First-principles data

compound  space group  system  method  result
BaMnSiSe4  P21/m  at a temperature of 300 K  r2SCAN+rVV10  κph 0.82 W/(m K); lattice thermal conductivity κl in the absence of isotopic disorder 0.83 W/(m K); κ_lat (grain size 100 nm) 0.71 W/(m K); thermal diffusivity due to phonons 0.56 mm²/s; isochoric heat capacity per unit volume 1.47 MJ/(m³ K); heat-capacity-weighted relative anharmonic linewidth (% of phonon frequency) 5.6
BaPbCdO2Cl2  Cm  -  HSE06  calculated smallest direct gap 3.912 eV
cubic Laves phase HfMo2 (311) surface  -  terminated by a half-occupied layer of Mo over Hf  r2SCAN  surface formation energy 2.84 J m-2
Ca2Hf7O16  R-3  -  r2SCAN shifted to the HSE06 gap  n⊥c (λ = 589 nm) 2.03; nc(589 nm) 2.06